DFT (r2SCAN) predicts that Ba<sub>2</sub>PtO<sub>4</sub> (barium platinum oxide) (#142) has a theoretical minimum direct band gap with spin-orbit coupling of 0.38 eV.

r2SCAN+rVV10 gives Rb<sub>2</sub>CdSnSe<sub>4</sub> (rubidium cadmium tin selenide) (#121) a theoretical minimum direct band gap with spin-orbit coupling of 2.08 eV.

r2SCAN+rVV10 gives C14H20Cl4N2O4U (P-1) a theoretical minimum direct band gap with spin-orbit coupling of 2.11 eV.

r2SCAN+rVV10 gives SnON (#12) a theoretical minimum direct band gap with spin-orbit coupling of 2.76 eV.

r2SCAN+rVV10 predicts that Cu<sub>2</sub>CdI<sub>2</sub>Br<sub>2</sub> (#3) has a theoretical minimum direct band gap with spin-orbit coupling of 1.24 eV.

r2SCAN+rVV10 gives TaIrSe<sub>4</sub> (tantalum iridium selenide) (#8) a theoretical minimum direct band gap with spin-orbit coupling of 0.62 eV.

DFT (r2SCAN) gives Pb<sub>3</sub>Ti<sub>2</sub>O<sub>7</sub> (lead titanium oxide) (#139) a theoretical minimum direct band gap with spin-orbit coupling of 2.18 eV.

r2SCAN+rVV10 predicts that CoTeBr (#160) has a theoretical minimum direct band gap with spin-orbit coupling of 1.13 eV.

DFT (r2SCAN) predicts that Zn<sub>2</sub>Sn<sub>2</sub>AsP<sub>3</sub> (#5) has a theoretical minimum direct band gap with spin-orbit coupling of 0.96 eV.

r2SCAN+rVV10 predicts that Tl2B2S5 (Cmcm) has a theoretical minimum direct band gap with spin-orbit coupling of 2.24 eV.

DFT (r2SCAN) gives Rb<sub>2</sub>AuBrF<sub>8</sub> (#71) a theoretical minimum direct band gap with spin-orbit coupling of 2.71 eV.

DFT (r2SCAN) gives LiHgPS<sub>4</sub> (#82) a theoretical minimum direct band gap with spin-orbit coupling of 2.81 eV.

DFT (r2SCAN) gives KIF<sub>2</sub> (#166) a theoretical minimum direct band gap with spin-orbit coupling of 1.90 eV.

r2SCAN+rVV10 predicts that RbNaSn<sub>2</sub>As<sub>2</sub> (rubidium sodium tin arsenide) (#156) has a theoretical minimum direct band gap with spin-orbit coupling of 0.64 eV.

r2SCAN+rVV10 gives KSnSe<sub>3</sub> (potassium tin selenide) (#2) a theoretical minimum direct band gap with spin-orbit coupling of 1.35 eV.

r2SCAN+rVV10 gives NaCa<sub>2</sub>SbBr<sub>8</sub> (#10) a theoretical minimum direct band gap with spin-orbit coupling of 2.59 eV.